First-principles data

## InCrTe₄ in C2/m
r2SCAN+rVV10 results
stiffness matrix element C46: -5.7 GPa

## ScCr₆Si₆ in P6/mmm
DFT-r2SCAN results
stiffness matrix element C11: 376 GPa
stiffness matrix element C12: 114 GPa
stiffness matrix element C13: 95.6 GPa
stiffness matrix element C33: 488 GPa
stiffness matrix element C44: 124 GPa

## Ti₈GaGe₂ in C2/m
DFT-r2SCAN results
stiffness matrix element C46: 10.3 GPa

## AgS₂ in Pa3̄
DFT-r2SCAN results
stiffness matrix element C11: 92.1 GPa
stiffness matrix element C12: 51.3 GPa
stiffness matrix element C44: 21.8 GPa